Computed values

At the PBEsol+DMFT level, Ti2MnIr2PdAl2 (P-4m2) shows a Sommerfeld coefficient of 7.520 mJ/(mol K²). According to PBEsol+DMFT, Sc4RhCo2Hg (R-3m) (-1.2% biaxial strain in the (0001) plane) has a Sommerfeld coefficient of 15.552 mJ/(mol K²). At the PBEsol+DMFT level, C2 Cr1 Mo3 N2 (No. 156) shows a Sommerfeld coefficient of 8.624 mJ/(mol K²). According to PBEsol+DMFT, Co1 Ni1 Pt4 (No. 123) has a Sommerfeld coefficient of 69.30 mJ/(mol K²). At the PBEsol+DMFT level, In1 O2 Ti4 Zn1 (No. 187) ((10-10)-plane biaxial strain: -1.2%) shows a Sommerfeld coefficient of 20.016 mJ/(mol K²). According to PBEsol+DMFT, Al1 Co2 Sc1 (No. 225) has a Sommerfeld coefficient of 1.232 mJ/(mol K²). According to PBEsol+DMFT, Mo1 P2 V1 (No. 164) has a Sommerfeld coefficient of 5.488 mJ/(mol K²). At the PBEsol+DMFT level, Zr2TaRh (P4/mmm) shows a Sommerfeld coefficient of 8.556 mJ/(mol K²).